Formula, Space group, Method, r2SCAN-calculated heat capacity Cp at 300 K [J/(mol K)]
epsilon-NiIn, P6/mmm, "r2SCAN, quasi-harmonic to first order, at constant pressure, with the electrons' part, if any", 49.0
Co₉Ge₄B₂, I4̄2m, "r2SCAN, quasi-harmonic to first order, at constant pressure, with the electrons' part, if any", 342
AlRhO3, P63/mmc, "r2SCAN, quasi-harmonic to first order, at constant pressure, with the electrons' part, if any", 83.0
Nb4CrSi3, I4/mcm, "r2SCAN, quasi-harmonic to first order, at constant pressure, with the electrons' part, if any", 180.8
SrBe₂N₂, I4/mcm, "r2SCAN, quasi-harmonic to first order, at constant pressure, with the electrons' part, if any", 79.0
CdCN₂, R3̄m, "r2SCAN, quasi-harmonic to first order, at constant pressure, with the electrons' part, if any", 70.0
HfZrRu₂, Fm3̄m, "r2SCAN, quasi-harmonic to first order, at constant pressure, with the electrons' part, if any", 96.0
B₃O₃N, R32, "r2SCAN, quasi-harmonic to first order, at constant pressure, with the electrons' part, if any", 82.6
CaGeSe₂, Pm, "r2SCAN+rVV10, quasi-harmonic to first order, at constant pressure, with the electrons' part, if any", 96.8
ZnCo₂O₄, R3m, "r2SCAN, quasi-harmonic to first order, at constant pressure, with the electrons' part, if any", 130.9
HfZr₄N₄, C2/m, "r2SCAN, quasi-harmonic to first order, at constant pressure, with the electrons' part, if any", 186.3
K₃Na₃Bi₂, P4̄m2, "r2SCAN+rVV10, quasi-harmonic to first order, at constant pressure, with the electrons' part, if any", 206.4
Mg5Pd10Si16, F-43m, "r2SCAN, quasi-harmonic to first order, at constant pressure, with the electrons' part, if any", 704
HfGe2, Cmcm, "r2SCAN, quasi-harmonic to first order, at constant pressure, with the electrons' part, if any", 72.9
alpha-Ti₃AlC₂, -, "r2SCAN, quasi-harmonic to first order, at constant pressure, with the electrons' part, if any", 113.4
YMgGa, P-62m, "r2SCAN, quasi-harmonic to first order, at constant pressure, with the electrons' part, if any", 72.3